First-principles data

1. SrZnO2 [I-42d]: r2SCAN energy above the ground-state hull 97 meV/atom, cohesive energy 4.46 eV atom⁻¹, density 5.40 g/cc
2. C₁₂H₁₄N₁₀O [P-1, No. 2]: r²SCAN+rVV10 energy above the ground-state hull 96 meV/atom, cohesive energy 4.93 eV atom⁻¹, density 1.53 g/cc
3. Ni₂CdK₃F₉ [P-3m1, No. 164]: r²SCAN+U energy above the ground-state hull 11 meV/atom, density 4.06 g/cc
4. Ag₃Ce₂NaS₆ [C2/m, No. 12]: r2SCAN energy above the ground-state hull 48 meV/atom, cohesive energy 4.17 eV atom⁻¹, density 5.20 g/cc
5. K2NiF4-type ZrBa₂S₄: r²SCAN+rVV10 energy above the ground-state hull 0.0 meV/atom, cohesive energy 5.50 eV atom⁻¹, density 4.23 g/cc
6. RaMnPoO6 [P312]: r2SCAN energy above the ground-state hull 59 meV/atom, cohesive energy 4.41 eV atom⁻¹, density 6.75 g/cc, formation energy E_f calculated with spin–orbit coupling (SOC) -1.678 eV atom⁻¹
7. C₄H₁₂I₄PtS₂ [P2₁/c, No. 14]: r²SCAN+rVV10 energy above the ground-state hull 13 meV/atom, cohesive energy 3.56 eV atom⁻¹, density 3.97 g/cc, formation energy E_f calculated with spin–orbit coupling (SOC) -0.209 eV atom⁻¹
8. SnRh₂MgO₆ [R3, No. 146]: r2SCAN energy above the ground-state hull 19 meV/atom, cohesive energy 4.88 eV atom⁻¹, density 6.78 g/cc, formation energy E_f calculated with spin–orbit coupling (SOC) -1.589 eV atom⁻¹